| Compound | Symmetry | Theory | Result |
|---|---|---|---|
| YScInN3 | No. 65 | GGA-PBEsol | cell volume (24 atoms) 306.5 Å³ |
| Rh5Ni | No. 187 | TPSS | cell volume 79.99 Å³; number of atoms in the cell 6 |
| LuAlO3 | No. 167 | SevenNet-0 (machine-learned potential) | cell volume (hexagonal axes) 301.5 Å³; number of atoms in the cell 30; volume per atom 10.05 Å³ |
| Al4SiS4 | No. 82 | r2SCAN+rVV10 | cell volume 389.7 Å³; number of formula units Z 2 |
| PdAu5Ni4 | No. 65 | GGA-PBEsol | cell volume 282.7 Å³; number of atoms in the cell 20 |
| Ni3IrO6 | R3 | r2SCAN+U | cell volume (hexagonal axes, 30 atoms) 300.6 Å³; volume per atom 10.02 Å³ |
| AlBPSb | No. 156 | r²SCAN | cell volume 78.10 Å³; number of atoms in the cell 4 |
| ThOS | No. 129 | r²SCAN | cell volume (6 atoms) 107.2 Å³ |
| Pd3Ge2 | No. 164 | HSE | cell volume (5 atoms) 81.18 Å³ |
| ZrTi2W3N6 | No. 156 | PET-OMAD-S (machine-learned potential) | cell volume (12 atoms) 121.4 Å³ |
| Hg4SSe2Te | No. 115 | HSE | cell volume 239.6 Å³; number of formula units Z 1 |
| Mg5Zn3O8 | P4/mmm | r²SCAN | cell volume 151.5 Å³; number of formula units Z 1 |
| C | No. 96 | DFT-LDA | cell volume 65.52 Å³; number of atoms in the cell 12 |
| SrBaH4 | No. 123 | PET-OMat-S (machine-learned potential) | cell volume 114.5 Å³; number of formula units Z 1 |
| stannite-type Cu2CdGeTe4 | - | r²SCAN | cell volume (16 atoms) 458.5 Å³; volume per atom 28.66 Å³ |
| NbVO4 | No. 14 | r2SCAN+U | cell volume 259.9 Å³; number of formula units Z 4 |
| Na2SeS | No. 186 | DFT-LDA | cell volume 174.4 Å³; number of formula units Z 2 |
| CuAlSn2O6 | No. 146 | rigid-ion Morse (force field) | cell volume (hexagonal axes) 310.6 Å³; number of atoms in the cell 30 |
| Ba6Se3Te2S | No. 12 | TM | cell volume (Z = 2) 902.4 Å³; volume per atom 37.60 Å³ |
| Cd2SSe | No. 166 | PET-OMat-S (machine-learned potential) | cell volume (hexagonal axes, 12 atoms) 267.2 Å³ |
| C11H11ClNO5Re | No. 7 | r2SCAN+rVV10 | cell volume (60 atoms) 640.2 Å³ |
| S3Br2 | No. 13 | r2SCAN+rVV10 | cell volume 280.5 Å³; number of atoms in the cell 10 |
| In3GaPSb3 | No. 6 | HSE | cell volume 248.2 Å³; number of atoms in the cell 8; volume per atom 31.03 Å³ |
| TaRu3 | Pm-3m | r²SCAN | cell volume (Z = 1) 58.04 Å³ |
| HgPtS2 | No. 14 | HSE | cell volume (Z = 2) 170.6 Å³; volume per atom 21.32 Å³ |
| Ti2IrNi | No. 225 | r²SCAN | cell volume 227.4 Å³; number of formula units Z 4 |
| Ga2Al2BAs5 | No. 160 | HSE | cell volume (hexagonal axes) 632.8 Å³; number of atoms in the cell 30 |
| Na6Cd9TiSn2O18 | No. 5 | r²SCAN | cell volume 899.3 Å³; number of atoms in the cell 72; volume per atom 12.49 Å³ |
| In5PAs3Sb | R3m | vdW-DF3-opt2 | cell volume (hexagonal axes) 888.2 Å³; number of atoms in the cell 30 |
| GeO2 | I-4m2 | PET-MAD-S 1.6+D3(BJ) (machine-learned potential) | cell volume 401.4 Å³; number of formula units Z 8 |
| NiAg4 | No. 87 | EAM (force field) | cell volume (Z = 2) 161.1 Å³; volume per atom 16.11 Å³ |
| LaVO4 | No. 180 | r²SCAN | cell volume (18 atoms) 321.7 Å³; volume per atom 17.87 Å³ |